Computed values

crystal  symmetry  case  method  result
Bi3AlS6  R3m  on the lattice of Bi3AlSe6  rVV10  frequency of the lowest Γ-point optical mode (negative values denote imaginary frequencies) -85.42 cm-1
B4P2AsSb  Amm2  at 7.5 GPa  r2SCAN  frequency of the lowest Γ-point optical mode (negative values denote imaginary frequencies) 118.2 cm-1; average κL at room temperature 244.1 W m-1 K-1; isotropic average of the lattice thermal conductivity tensor at room temperature in the absence of isotopic disorder 292.5 W m-1 K-1
As2Se3  C2/m  -1% uniaxial strain along [010]  r2SCAN+D3(BJ)  frequency of the lowest Γ-point optical mode (negative values denote imaginary frequencies) 44.39 cm-1
Mg2CdSc6In3  C2/m  -1.2% biaxial strain in the (100) plane  PET-MAD-S 1.6 (machine-learned potential)  frequency of the lowest Γ-point optical mode (negative values denote imaginary frequencies) 55.18 cm-1
CdBeSe₂  P4̄m2  -  r2SCAN  frequency of the lowest Γ-point optical mode (negative values denote imaginary frequencies) 78.62 cm-1; one-third of the trace of the high-frequency dielectric tensor 6.138; isotropically averaged refractive index n(λ → ∞) 2.478; ne − no 0.074
RuSc₂PbO₆  R3  -  r2SCAN  frequency of the lowest Γ-point optical mode (negative values denote imaginary frequencies) -581.3 cm-1
Al₂Bi₂BaO₇  R32  (0001) biaxial strain, ε∥ = +1.5%, ε⊥ = 0  PBEsol  frequency of the lowest Γ-point optical mode (negative values denote imaginary frequencies) 22.22 cm-1
MoPbF₆  R3̄  -  HSE06  frequency of the lowest Γ-point optical mode (negative values denote imaginary frequencies) 35.02 cm-1
In4GaAl3Sb8  I-4m2  -  r2SCAN  frequency of the lowest Γ-point optical mode (negative values denote imaginary frequencies) 36.08 cm-1; average κL at room temperature 15.10 W m-1 K-1; basal-plane (⊥ c) lattice thermal conductivity at room temperature 15.48 W m-1 K-1; lattice contribution to the c-axis thermal conductivity at room temperature 14.34 W m-1 K-1; isotropic average of the lattice thermal conductivity tensor at room temperature in the absence of isotopic disorder 15.21 W m-1 K-1
Ni₆GeSi₂  P6̄2m  -  PBEsol  frequency of the lowest Γ-point optical mode (negative values denote imaginary frequencies) 143.9 cm-1; e-ph resistivity at room temperature (I ∥ ab) 15.99 μΩ cm; 300 K lattice-scattering resistivity along c 10.64 μΩ cm; dimensionless electron–phonon coupling λel-ph 0.206; electronic mean free path at room temperature 11.95 nm
YMg₂Si₂  P4/mmm  +1.6% (001) biaxial strain  HSEsol  frequency of the lowest Γ-point optical mode (negative values denote imaginary frequencies) 139.8 cm-1
VCu₂NaSe₄  P4̄2m  in the AgCu₂VSe₄ lattice  r2SCAN  frequency of the lowest Γ-point optical mode (negative values denote imaginary frequencies) 33.32 cm-1
In3Al4P4As3  R3m  at 1 GPa  PBEsol  frequency of the lowest Γ-point optical mode (negative values denote imaginary frequencies) 31.88 cm-1
barium silicofluoride (BaSiF₆)  Fm3̄m  -  PBEsol  frequency of the lowest Γ-point optical mode (negative values denote imaginary frequencies) -28.80 cm-1; one-third of the trace of the high-frequency dielectric tensor 1.822; isotropically averaged refractive index n(λ → ∞) 1.350; ne − no 0.000
LiCsS  P6̄m2  -  PBEsol  frequency of the lowest Γ-point optical mode (negative values denote imaginary frequencies) 104.7 cm-1; one-third of the trace of the high-frequency dielectric tensor 4.102; average κL at room temperature 2.862 W m-1 K-1; basal-plane (⊥ c) lattice thermal conductivity at room temperature 3.148 W m-1 K-1; lattice contribution to the c-axis thermal conductivity at room temperature 2.291 W m-1 K-1; isotropic average of the lattice thermal conductivity tensor at room temperature in the absence of isotopic disorder 2.907 W m-1 K-1
ZnCd₄SeTe₄  I4̄m2  -  Stillinger-Weber (force field)  frequency of the lowest Γ-point optical mode (negative values denote imaginary frequencies) 40.41 cm-1
Zn4InGaO7  P63/mmc  +2.4% biaxial strain in the (0001) plane, other dimensions held  PBEsol  frequency of the lowest Γ-point optical mode (negative values denote imaginary frequencies) 26.99 cm-1
AlCuRu₂  P4/mmm  -  LDA  frequency of the lowest Γ-point optical mode (negative values denote imaginary frequencies) 41.26 cm-1
Ti₂ZrO₆  Cm  under an applied pressure of 5 GPa  r2SCAN  frequency of the lowest Γ-point optical mode (negative values denote imaginary frequencies) 115.0 cm-1; one-third of the trace of the high-frequency dielectric tensor 5.403; isotropically averaged refractive index n(λ → ∞) 2.324
LiGaC  P63/mmc  -  PET-OMAD-S (machine-learned potential)  frequency of the lowest Γ-point optical mode (negative values denote imaginary frequencies) 74.63 cm-1
alpha-tetrafluoromethane  C2/c  -  rVV10  frequency of the lowest Γ-point optical mode (negative values denote imaginary frequencies) 37.49 cm-1
Au₃PSe₄  Pmn2₁  -  PET-MAD-S 1.6 (machine-learned potential)  frequency of the lowest Γ-point optical mode (negative values denote imaginary frequencies) -40.29 cm-1
Hg₃Cd₄S₆Se  R3m  under an applied pressure of 2 GPa  r2SCAN  frequency of the lowest Γ-point optical mode (negative values denote imaginary frequencies) 11.73 cm-1
AlRh₂Np₂  P4/mbm  -  PET-OMat-S (machine-learned potential)  frequency of the lowest Γ-point optical mode (negative values denote imaginary frequencies) 47.94 cm-1
Bi₃CuO₆  P2/m  -  PBEsol  frequency of the lowest Γ-point optical mode (negative values denote imaginary frequencies) 54.34 cm-1
BaMgPd2Zn2  P-3m1  +1% biaxial strain in the (11-20) plane  HSE06  frequency of the lowest Γ-point optical mode (negative values denote imaginary frequencies) 54.67 cm-1
C₁₆H₆N₄O₄  P2₁  under an applied pressure of 1.5 GPa  PET-OMAD-S+D3(BJ) (machine-learned potential)  frequency of the lowest Γ-point optical mode (negative values denote imaginary frequencies) 31.71 cm-1
AlGa₂N₂P  P3m1  -  r2SCAN  frequency of the lowest Γ-point optical mode (negative values denote imaginary frequencies) 59.73 cm-1
TiMg₆O₈  Fm3̄m  uniaxially strained by +1.5% along [001]  HSE06  frequency of the lowest Γ-point optical mode (negative values denote imaginary frequencies) 183.4 cm-1
MoTi₂NbB₄  Amm2  -  PBEsol  frequency of the lowest Γ-point optical mode (negative values denote imaginary frequencies) 230.5 cm-1; dimensionless electron–phonon coupling λel-ph 0.225; electronic mean free path at room temperature 11.46 nm
Al₂GaIn₂P₅  R3m  under an applied pressure of 1 GPa  PBEsol  frequency of the lowest Γ-point optical mode (negative values denote imaginary frequencies) 43.13 cm-1
BaNi2P2  I4/mmm  at 3 GPa  r2SCAN  frequency of the lowest Γ-point optical mode (negative values denote imaginary frequencies) 105.7 cm-1